{"formula": "Mg5Pd2ZnIn2", "sg": "P4/mbm", "xc": "r2SCAN", "energy above the convex hull [meV per atom]": 105, "energy of cohesion [eV per atom]": 2.61, "density of states at the Fermi level [per eV per atom]": 0.30, "bare Sommerfeld coefficient [mJ/(mol K²)]": 7.0, "mass per unit volume [g/cm3]": 5.35}
{"formula": "LaYbOs2Si2", "sg": "P4mm", "xc": "r2SCAN", "energy above the convex hull [meV per atom]": 4, "energy of cohesion [eV per atom]": 5.92, "density of states at the Fermi level [per eV per atom]": 0.74, "bare Sommerfeld coefficient [mJ/(mol K²)]": 10.50, "mass per unit volume [g/cm3]": 10.11, "energy of formation including the spin-orbit interaction [eV per atom]": -0.655}
{"formula": "SnInPt5", "sg": "P4/mmm", "xc": "r2SCAN", "energy above the convex hull [meV per atom]": 42, "energy of cohesion [eV per atom]": 5.28, "density of states at the Fermi level [per eV per atom]": 0.40, "bare Sommerfeld coefficient [mJ/(mol K²)]": 6.51, "mass per unit volume [g/cm3]": 16.36, "energy of formation including the spin-orbit interaction [eV per atom]": -0.372}
{"formula": "BeGeSb2", "sg": "I-42d", "xc": "r2SCAN", "minimum optical phonon frequency ω_min at the Γ point (imaginary modes negative) [cm^-1]": 72.95, "average linear thermal expansion coefficient at room temperature [ppm/°C]": 6.136, "average Grüneisen parameter at room temperature": 0.746, "molar heat capacity at constant pressure and 300 K [J/(mol K)]": 88.44, "S(298.15 K) [J/(mol K)]": 125.36}
{"formula": "Zn-substituted Ag9In4 (7 of 36 Ag sites)", "xc": "r2SCAN", "relative formation volume ΔVf/V_elements [%]": -5.64, "heat of formation (ΔH_form) [eV/atom]": -0.0316, "energy above competing phases [eV/atom]": 0.018}
{"formula": "In2CuAg2Ni", "sg": "P3m1", "case": "biaxially strained by -3% in the (0001) plane", "xc": "PBEsol+DMFT", "Sommerfeld constant [mJ/(mol K²)]": 4.782}
{"formula": "AuAg4Pt", "sg": "P4/mmm", "xc": "r2SCAN", "energy above the convex hull [meV per atom]": 34, "energy of cohesion [eV per atom]": 3.46, "density of states at the Fermi level [per eV per atom]": 0.32, "bare Sommerfeld coefficient [mJ/(mol K²)]": 4.50, "mass per unit volume [g/cm3]": 13.51, "energy of formation including the spin-orbit interaction [eV per atom]": -0.025}
{"formula": "CsNO2", "sg": "P3121", "xc": "r2SCAN", "Cv (T = 50 K) [J/(mol K)]": 43.6, "Cv (T = 100 K) [J/(mol K)]": 62.8, "Cv (T = 200 K) [J/(mol K)]": 72.4, "Cv (T = 298 K) [J/(mol K)]": 77.2, "Cv (T = 600 K) [J/(mol K)]": 88.4, "Cv (T = 1000 K) [J/(mol K)]": 94.4}
{"formula": "Ta4CTe5", "sg": "C2/m", "xc": "r2SCAN", "energy above the convex hull [meV per atom]": 60, "energy of cohesion [eV per atom]": 5.52, "density of states at the Fermi level [per eV per atom]": 0.32, "bare Sommerfeld coefficient [mJ/(mol K²)]": 7.5, "mass per unit volume [g/cm3]": 9.72, "energy of formation including the spin-orbit interaction [eV per atom]": -0.434}
{"formula": "GaNiPr", "sg": "Pnma", "xc": "r2SCAN", "energy above the convex hull [meV per atom]": 14, "density of states at the Fermi level [per eV per atom]": 0.64, "bare Sommerfeld coefficient [mJ/(mol K²)]": 4.50, "mass per unit volume [g/cm3]": 7.75}
{"formula": "Pd2LaSi", "sg": "Cmcm", "xc": "r2SCAN", "energy above the convex hull [meV per atom]": 0.0, "energy of cohesion [eV per atom]": 5.15, "density of states at the Fermi level [per eV per atom]": 0.54, "bare Sommerfeld coefficient [mJ/(mol K²)]": 5.08, "mass per unit volume [g/cm3]": 7.88}
{"formula": "NiCo4Sc5", "sg": "P4/mmm", "xc": "PBEsol+DMFT", "Sommerfeld constant [mJ/(mol K²)]": 28.29}
{"formula": "AgMnLa2As2O2", "sg": "P-4m2", "xc": "r2SCAN", "energy above the convex hull [meV per atom]": 36, "energy of cohesion [eV per atom]": 5.19, "density of states at the Fermi level [per eV per atom]": 0.26, "bare Sommerfeld coefficient [mJ/(mol K²)]": 4.96, "mass per unit volume [g/cm3]": 6.59}
{"formula": "AlPt3Ca3", "sg": "Cmcm", "xc": "r2SCAN", "energy above the convex hull [meV per atom]": 23, "energy of cohesion [eV per atom]": 4.87, "density of states at the Fermi level [per eV per atom]": 0.39, "bare Sommerfeld coefficient [mJ/(mol K²)]": 6.44, "mass per unit volume [g/cm3]": 7.93, "energy of formation including the spin-orbit interaction [eV per atom]": -1.002}
{"formula": "HfPd4Au", "sg": "F-43m", "xc": "PBEsol+DMFT", "Sommerfeld constant [mJ/(mol K²)]": 6.210}
{"formula": "Al5Pt3Sr2", "sg": "Cmc21", "xc": "r2SCAN", "energy above the convex hull [meV per atom]": 139, "energy of cohesion [eV per atom]": 4.68, "density of states at the Fermi level [per eV per atom]": 0.46, "bare Sommerfeld coefficient [mJ/(mol K²)]": 10.9, "mass per unit volume [g/cm3]": 7.51, "energy of formation including the spin-orbit interaction [eV per atom]": -0.809}